Simulation summary

Calculations on La2Pt4CuP3 in P-4m2 with r²SCAN yield a La 5d partial density of states at the Fermi level per eV per La atom of 0.50, a La 4f partial density of states at the Fermi level per eV per La atom of 0.096, a Pt 5d partial density of states at the Fermi level per eV per Pt atom of 0.34, a Cu 3d partial density of states at the Fermi level per eV per Cu atom of 0.12 and a P 3p partial density of states at the Fermi level per eV per P atom of 0.34. With r²SCAN, we obtain for Sc3TiPt12 in P4/mmm an optical reflectivity R at 450 nm of 61 %, an optical reflectivity R at 550 nm of 60 %, an optical reflectivity R at 633 nm of 56 % and an optical reflectivity R at 650 nm of 56 %. Calculations on Cl substituting for Se in Sn3SeTe2 in P-3m1 (1 in 4) with LDA (remark: doubtful: it includes the strain energy of another functional's geometry) yield a substitutional energy of -0.07 eV. With r²SCAN, we obtain for V_Ta⁰ in LiO₈Ta₃ in C2/c, #15 (site 8f at 0.24 0.09 0.75, Ta-rich) a formation energy of 14.47 eV. Calculations on HfRuPtAl in I-4m2 with r²SCAN (remark: metallic, and in good metals electrons carry most of the heat) yield a K/G of 2.19, a compressional wave velocity of 5.07 km s⁻¹, a transverse elastic wave velocity vt of 2.70 km s⁻¹, a Debye velocity of 3.02 km s⁻¹, a θD of 359 K and a κph,min of 0.93 W/(m K). Calculations on Co₂Fe₃Mn₂ in Cm, #8 (+1.8% shear strain between [010] and [001]) with PBEsol yield a DOS near EF (about ±0.2 eV) of 1.502 states/eV per atom, a spin polarization ratio near the Fermi energy of 13.01 %, a largest atomic spin magnetic moment of 2.266 μ_B, a strain energy of 0.915 meV per atom and a shear stress of 1.500 GPa. Calculations on F₆MnSn in P1̄, #2 with HSE06 yield an enthalpy of formation of -2.75 eV/atom. Calculations on C₅H₈Cl₈V₂O₅ in P2₁/c, #14 (on the lattice of C5H8Cl8Nb2O5) with r²SCAN+D3(BJ) yield a Voigt–Reuss–Hill shear modulus of 2.23 GPa, an aggregate Young's modulus Y (VRH) of 5.29 GPa and an isotropic Poisson ratio (VRH) of 0.187. Calculations on Ge₂Ni in Fm3̄m, #225 with HSE06 yield a computed bandgap energy of 0.00 eV. With PBEsol, we obtain for Sc6Ru4FeCo in P4/mmm (1 + 1 superlattice) a computed bandgap energy of 0.00 eV. With r²SCAN, we obtain for face-centered cubic Ac a closest Ac–Ac contact distance of 4.03 Å. Calculations on LaCu3Ru4O12 in Im-3 with r²SCAN yield a bulk modulus B0 of 234 GPa. Calculations on GaRh₂V in I4/mmm, #139 with MACE-MPA-0 (machine-learned potential) yield a min. optical phonon freq. at Γ (imag. as negative) of 116.5 cm⁻¹. Calculations on ScNbIr2Bi2 in Pmn21 with r²SCAN+SOC yield a magnitude of the valence-band spin splitting of 0.00 meV, a linear-in-k valence-band spin-splitting parameter of 0.29 eV Å, a CB spin splitting of 10 meV and a CB spin-splitting coefficient α of 0.35 eV Å. Calculations on Ca₂O₄V in Pbca, #61 with HSE06 yield an enthalpy of formation of -2.93 eV/atom. With r²SCAN, we obtain for AuPtSr₃ in P2₁/c, #14 a ⟨q_Bader⟩(Sr) of 1.22 e, a ⟨q_Bader⟩(Pt) of -1.91 e and a ⟨q_Bader⟩(Au) of -1.74 e.